DFT results

According to DFT-r2SCAN, hedenbergite (CaFeO6Si2) has a largest site-resolved magnetic moment of 3.45 μB and an energy advantage of parallel spin alignment over the best alternative arrangement of -2 meV per magnetic atom. At the DFT-HSE06 level, brannerite-type O6V2Zn shows a high-frequency relative permittivity of 4.79, a n of 2.19, a birefringence magnitude of 0.219, a sub-gap reflectivity R of 0.139 and an electronic polarisability of 13.4 Å³ per formula unit. According to MS1, Hf2MoPd in P4/mmm has a density of states within about 0.2 eV of the Fermi energy of 0.632 states/eV per atom and an avg. Fermi velocity v_F of 4.196 10⁵ m/s. According to r2SCAN+rVV10, Ag3Se2Te in C2/m has a volume-normalised absorption cross-section of a small spherical particle in water over 400–700 nm of 12 μm²/μm³ and a volume-normalised absorption cross-section of a small spherical particle in water over 700–1350 nm of 10 μm²/μm³. At the DFT-r2SCAN level, Ru2SnTa in I4/mmm shows an Im ε_inter at ħω = 3 eV of 41 and an Im ε_inter at ħω = 5 eV of 12. According to DFT-PBEsol, InLaSe3 in Pnma (in the unit cell of LaLuSe3) has a lowest q = 0 optical phonon frequency ν_opt (minus sign if imaginary) of 28.34 cm^-1. According to DFT-r2SCAN, AuBa2In5 in Cmcm has a volume per atom of 30.1 Å³ per atom. At the r2SCAN+rVV10 level, GeIrS3 in P21/m shows a mean atoms-in-molecules (AIM) charge on Ge of 1.04 e, a mean atoms-in-molecules (AIM) charge on Ir of 0.60 e and a mean atoms-in-molecules (AIM) charge on S of -0.54 e. According to DFT-r2SCAN, NiPt in Pmmn has an unscreened Drude plasma frequency ħω_p of 6.76 eV, a lowest bare plasma energy over all polarisations of 6.61 eV, a Q_LSP (−ε′/ε″) at 633 nm of 0.63, a solar absorptance of an opaque sample of 26 %, a T_lum (film thickness 10 nm) of 18 % and an energy width ΔE of the hyperbolic window of 0.00 eV. At the rVV10 level, KSnFI2 in P21/m shows a lowest q = 0 optical phonon frequency ν_opt (minus sign if imaginary) of 32.63 cm^-1. At the DFT (LDA) level, cadmium replacing silver (Cd_{Ag}) in AgAl6 in R-3m (substituted fraction x = 1/4) (remark: doubtful: it includes the strain energy of another functional's geometry) shows a substitution energy of 0.49 eV. At the DFT-r2SCAN level, amorphous SiO2/HfO2 with an oxide layer of 75% Ca and 25% Li (remark: a learned potential made the glass) shows a shift in threshold voltage of -0.834 V, an additional thickness of 1.70 Å and a formation energy E_f per cation (crystalline oxide reference) of -0.710 eV.